Computed values

Q: What does DFT (r2SCAN) give for GaMn2Mo (No. 225) (remark: doubtful)?
A: The magnetic moment is 5.48 μB per formula unit.

Q: What does r2SCAN+rVV10 give for CdCaSe2 (No. 141)?
A: The magnetic moment per formula unit is 0.00 μB.

Q: What does DFT (r2SCAN) give for Ca2SnSiTe6 (Pbam)?
A: The net moment m per formula unit is 0.00 Bohr magnetons.

Q: What does HSE06+D3 give for Al2GeSe (No. 122)?
A: The net moment m per formula unit is 0.00 Bohr magnetons.

Task: estimate the DFT (r2SCAN) result for Zn5Pt8Mg12 (No. 160).
Answer: magnetic moment 0.00 μB/formula unit

Q: What does HISS give for RuLaBa2O6 (No. 148) (remark: not the ground state)?
A: The total magnetic moment per formula unit is 3.0 μB.

Task: estimate the r2SCAN+rVV10 result for RuTb18Pb8I18 (No. 164) (remark: 4f moments left out; the magnetic order is undecided).
Answer: net magnetic moment 1.00 μB/formula unit

Q: What does hybrid DFT (HSE06) give for K27Li5Si32 (R3)?
A: The net magnetic moment is 0.00 μB per formula unit.

Q: What does r2SCAN+rVV10 give for Sc25Te36 (No. 12)?
A: The total magnetic moment per formula unit is 0.00 μB.

Q: What does r2SCAN+rVV10 give for calcite-type indium orthoborate?
A: The magnetic moment per formula unit is 0.00 μB.

Q: What does DFT (r2SCAN) give for Be3Co4Si (No. 229)?
A: The magnetic moment per formula unit is 0.00 μB.

Q: What does r2SCAN+rVV10 give for MnSi2Bi (P4/nmm)?
A: The magnetic moment is 0.00 μB/formula unit.